Sr5Zn6 in Cmmm, #65
functional: r2SCAN
volume-normalised absorption cross-section of a small spherical particle in water over 400–700 nm: 44 μm²/μm³
volume-normalised absorption cross-section of a small spherical particle in water over 700–1350 nm: 5.5 μm²/μm³

Rh2GaB2 in I4/mmm, #139
functional: r2SCAN
volume-normalised absorption cross-section of a small spherical particle in water over 400–700 nm: 12 μm²/μm³
volume-normalised absorption cross-section of a small spherical particle in water over 700–1350 nm: 9.4 μm²/μm³

Pd4SbAs in Cmc21, #36
functional: r2SCAN
volume-normalised absorption cross-section of a small spherical particle in water over 400–700 nm: 18 μm²/μm³
volume-normalised absorption cross-section of a small spherical particle in water over 700–1350 nm: 4.3 μm²/μm³

Sc4Pd2ZnAl in R-3m, #166
functional: r2SCAN
volume-normalised absorption cross-section of a small spherical particle in water over 400–700 nm: 21 μm²/μm³
volume-normalised absorption cross-section of a small spherical particle in water over 700–1350 nm: 11 μm²/μm³

Ca3Ir4Ga7 in C2/m
functional: r2SCAN
volume-normalised absorption cross-section of a small spherical particle in water over 400–700 nm: 18 μm²/μm³
volume-normalised absorption cross-section of a small spherical particle in water over 700–1350 nm: 4.8 μm²/μm³

Ba2Nb5O9 in P4/mmm
functional: r2SCAN
volume-normalised absorption cross-section of a small spherical particle in water over 400–700 nm: 20 μm²/μm³
volume-normalised absorption cross-section of a small spherical particle in water over 700–1350 nm: 9.6 μm²/μm³

La2CuIn in Fm-3m, #225
functional: r2SCAN
volume-normalised absorption cross-section of a small spherical particle in water over 400–700 nm: 19 μm²/μm³
volume-normalised absorption cross-section of a small spherical particle in water over 700–1350 nm: 5.6 μm²/μm³

Sc2AlSn2 in Immm, #71
functional: r2SCAN
volume-normalised absorption cross-section of a small spherical particle in water over 400–700 nm: 14 μm²/μm³
volume-normalised absorption cross-section of a small spherical particle in water over 700–1350 nm: 4.8 μm²/μm³

YPd14Sb in P4/mmm, #123
functional: r2SCAN
volume-normalised absorption cross-section of a small spherical particle in water over 400–700 nm: 19 μm²/μm³
volume-normalised absorption cross-section of a small spherical particle in water over 700–1350 nm: 4.3 μm²/μm³

Hf2IrGe in P21/m, #11
functional: r2SCAN
volume-normalised absorption cross-section of a small spherical particle in water over 400–700 nm: 15 μm²/μm³
volume-normalised absorption cross-section of a small spherical particle in water over 700–1350 nm: 5.6 μm²/μm³

Hf3Au in Pm-3n, #223
functional: r2SCAN
volume-normalised absorption cross-section of a small spherical particle in water over 400–700 nm: 16 μm²/μm³
volume-normalised absorption cross-section of a small spherical particle in water over 700–1350 nm: 3.6 μm²/μm³

Ti4V2Si3C3 in C2/c
functional: r2SCAN
volume-normalised absorption cross-section of a small spherical particle in water over 400–700 nm: 12 μm²/μm³
volume-normalised absorption cross-section of a small spherical particle in water over 700–1350 nm: 6.6 μm²/μm³

La4Pd12Cu in Im-3m, #229
functional: r2SCAN
volume-normalised absorption cross-section of a small spherical particle in water over 400–700 nm: 9.8 μm²/μm³
volume-normalised absorption cross-section of a small spherical particle in water over 700–1350 nm: 4.7 μm²/μm³

Ti2Nb2Mo3 in C2/m
functional: r2SCAN
volume-normalised absorption cross-section of a small spherical particle in water over 400–700 nm: 11 μm²/μm³
volume-normalised absorption cross-section of a small spherical particle in water over 700–1350 nm: 3.5 μm²/μm³

Y3Cu4Zn2 in Amm2, #38
functional: r2SCAN
volume-normalised absorption cross-section of a small spherical particle in water over 400–700 nm: 22 μm²/μm³
volume-normalised absorption cross-section of a small spherical particle in water over 700–1350 nm: 6.0 μm²/μm³

Yb4Mg4Fe3H22 in P-43m, #215
functional: r2SCAN
volume-normalised absorption cross-section of a small spherical particle in water over 400–700 nm: 5.5 μm²/μm³
volume-normalised absorption cross-section of a small spherical particle in water over 700–1350 nm: 4.4 μm²/μm³

LiBaIn in I4/mmm, #139
functional: r2SCAN
volume-normalised absorption cross-section of a small spherical particle in water over 400–700 nm: 26 μm²/μm³
volume-normalised absorption cross-section of a small spherical particle in water over 700–1350 nm: 5.7 μm²/μm³

Ru2Pt3 in R-3m, #166
functional: r2SCAN
volume-normalised absorption cross-section of a small spherical particle in water over 400–700 nm: 7.5 μm²/μm³
volume-normalised absorption cross-section of a small spherical particle in water over 700–1350 nm: 1.6 μm²/μm³

Y4PdPt3 in Pm, #6
functional: r2SCAN
volume-normalised absorption cross-section of a small spherical particle in water over 400–700 nm: 17 μm²/μm³
volume-normalised absorption cross-section of a small spherical particle in water over 700–1350 nm: 7.0 μm²/μm³

Sr2Mg5Zn12 in R-3m, #166
functional: r2SCAN
volume-normalised absorption cross-section of a small spherical particle in water over 400–700 nm: 12 μm²/μm³
volume-normalised absorption cross-section of a small spherical particle in water over 700–1350 nm: 2.6 μm²/μm³

Zr2Rh5ZnB2 in P4/mbm
functional: r2SCAN
volume-normalised absorption cross-section of a small spherical particle in water over 400–700 nm: 12 μm²/μm³
volume-normalised absorption cross-section of a small spherical particle in water over 700–1350 nm: 3.9 μm²/μm³

TiRhSn in P63/mmc, #194
functional: r2SCAN
volume-normalised absorption cross-section of a small spherical particle in water over 400–700 nm: 15 μm²/μm³
volume-normalised absorption cross-section of a small spherical particle in water over 700–1350 nm: 5.0 μm²/μm³

Sc6BiP2Te3 in C2/m, #12
functional: r2SCAN
volume-normalised absorption cross-section of a small spherical particle in water over 400–700 nm: 12 μm²/μm³
volume-normalised absorption cross-section of a small spherical particle in water over 700–1350 nm: 8.1 μm²/μm³

Ba2LuIrO6 in Fm-3m, #225
functional: r2SCAN
volume-normalised absorption cross-section of a small spherical particle in water over 400–700 nm: 11 μm²/μm³
volume-normalised absorption cross-section of a small spherical particle in water over 700–1350 nm: 0.98 μm²/μm³